Calculated properties

- monoclinic AgMgGaSe<sub>3</sub> in Cm: r2SCAN + spin-orbit coupling (remark: The undoped crystal's own electrons and holes change the coefficient by 10 μV/K or more up to 10¹⁹ per cm³ at 900 K, and the second set's often at heavier doping and lower temperature too. Those values hang on the gap, and on giving electrons and holes the same relaxation time. r2SCAN usually makes a gap too narrow. HSE06 gives these bands a gap of 1.30 eV) undoped Seebeck coefficient at 600 K in the density-of-states scattering model -627 uV/K, undoped Seebeck coefficient at 900 K in the density-of-states scattering model -412 uV/K
- Sr3Ga2P4 in C2/c: r2SCAN + spin-orbit coupling undoped Seebeck coefficient at 900 K in the density-of-states scattering model 654 uV/K
- MgAs4 in P41212: HSE06 + spin-orbit coupling undoped Seebeck coefficient at 900 K in the density-of-states scattering model -346 uV/K
- cubic Ag<sub>3</sub>TaTe<sub>4</sub> in P-43m: HSE06 + spin-orbit coupling undoped Seebeck coefficient at 900 K in the density-of-states scattering model 873 uV/K
- cubic Ba<sub>4</sub>O<sub>3</sub> in P-43m: HSE06 + spin-orbit coupling undoped Seebeck coefficient at 300 K in the density-of-states scattering model -96 uV/K, undoped Seebeck coefficient at 600 K in the density-of-states scattering model -76 uV/K, undoped Seebeck coefficient at 900 K in the density-of-states scattering model -59 uV/K
- TmCuGe in P63/mmc: HSE06 undoped Seebeck coefficient at 300 K in the density-of-states scattering model 12 uV/K, undoped Seebeck coefficient at 600 K in the density-of-states scattering model 20 uV/K, undoped Seebeck coefficient at 900 K in the density-of-states scattering model 25 uV/K
- trigonal TlPt<sub>2</sub>S<sub>3</sub> in P-3m1: r2SCAN + spin-orbit coupling (remark: The undoped crystal's own electrons and holes change the coefficient by 10 μV/K or more up to 10¹⁹ per cm³ at 900 K, and the second set's often at heavier doping and lower temperature too. Those values hang on the gap, and on giving electrons and holes the same relaxation time. r2SCAN usually makes a gap too narrow. HSE06 gives these bands a gap of 1.51 eV) undoped Seebeck coefficient at 600 K in the density-of-states scattering model -114 uV/K, undoped Seebeck coefficient at 900 K in the density-of-states scattering model -182 uV/K
- orthorhombic HfCoAs in Pnma: r2SCAN + spin-orbit coupling (remark: The undoped crystal's own electrons and holes change the coefficient by 10 μV/K or more up to 10²¹ per cm³ at 300 K, up to 10²¹ at 600 K and up to 10²¹ at 900 K, and the second set's often at heavier doping and lower temperature too. Those values, of which some even have their sign reversed, hang on the overlap, and on giving electrons and holes the same relaxation time. r2SCAN can close a real gap. HSE06 gives these bands no gap) undoped Seebeck coefficient at 300 K in the density-of-states scattering model -30 uV/K, undoped Seebeck coefficient at 600 K in the density-of-states scattering model -46 uV/K, undoped Seebeck coefficient at 900 K in the density-of-states scattering model -40 uV/K
- tetragonal K<sub>2</sub>UO<sub>4</sub> (potassium uranate) in I4/mmm: r2SCAN + spin-orbit coupling undoped Seebeck coefficient at 900 K in the density-of-states scattering model 854 uV/K
- HoAuSn in F-43m: HSE06 undoped Seebeck coefficient at 300 K in the density-of-states scattering model 60 uV/K, undoped Seebeck coefficient at 600 K in the density-of-states scattering model 28 uV/K, undoped Seebeck coefficient at 900 K in the density-of-states scattering model 18 uV/K
- hexagonal Y<sub>3</sub>Rh<sub>9</sub>Sn<sub>3</sub>Si<sub>2</sub> in P-62m: HSE06 + spin-orbit coupling undoped Seebeck coefficient at 300 K in the density-of-states scattering model -3 uV/K, undoped Seebeck coefficient at 600 K in the density-of-states scattering model -4 uV/K, undoped Seebeck coefficient at 900 K in the density-of-states scattering model -1 uV/K
- monoclinic RhSbAs in P2<sub>1</sub>/c: r2SCAN + spin-orbit coupling (remark: The undoped crystal's own electrons and holes change the coefficient by 10 μV/K or more up to 10¹⁹ per cm³ at 600 K and up to 10²⁰ at 900 K, and the second set's often at heavier doping and lower temperature too. Those values hang on the gap, and on giving electrons and holes the same relaxation time. r2SCAN usually makes a gap too narrow. HSE06 gives these bands a gap of 0.59 eV) undoped Seebeck coefficient at 300 K in the density-of-states scattering model -272 uV/K, undoped Seebeck coefficient at 600 K in the density-of-states scattering model -107 uV/K, undoped Seebeck coefficient at 900 K in the density-of-states scattering model -41 uV/K
- tetragonal Tm<sub>2</sub>CdGe<sub>2</sub> in P4/mbm: r2SCAN + spin-orbit coupling (remark: The undoped crystal's own electrons and holes change the coefficient by 10 μV/K or more up to 10²¹ per cm³ at 300 K, up to 10²¹ at 600 K and up to 10²¹ at 900 K, and the second set's often at heavier doping and lower temperature too. Those values, of which some even have their sign reversed, hang on the overlap, and on giving electrons and holes the same relaxation time. r2SCAN can close a real gap. In the DFT code and without spin-orbit coupling, HSE06 gives these bands no gap) undoped Seebeck coefficient at 300 K in the density-of-states scattering model -3 uV/K, undoped Seebeck coefficient at 600 K in the density-of-states scattering model 0 uV/K, undoped Seebeck coefficient at 900 K in the density-of-states scattering model 4 uV/K
- tetragonal CuGaI<sub>4</sub> in I-4: r2SCAN + spin-orbit coupling undoped Seebeck coefficient at 900 K in the density-of-states scattering model -352 uV/K
- orthorhombic RhAsS in Pca2<sub>1</sub>: r2SCAN + spin-orbit coupling (remark: The undoped crystal's own electrons and holes change the coefficient by 10 μV/K or more up to 10¹⁸ per cm³ at 900 K, and the second set's often at heavier doping and lower temperature too. Those values hang on the gap, and on giving electrons and holes the same relaxation time. r2SCAN usually makes a gap too narrow. HSE06 gives these bands a gap of 1.83 eV) undoped Seebeck coefficient at 900 K in the density-of-states scattering model 73 uV/K
- orthorhombic BaSrMgSb<sub>2</sub> in Cmc2<sub>1</sub>: HSE06 + spin-orbit coupling undoped Seebeck coefficient at 600 K in the density-of-states scattering model -300 uV/K, undoped Seebeck coefficient at 900 K in the density-of-states scattering model -281 uV/K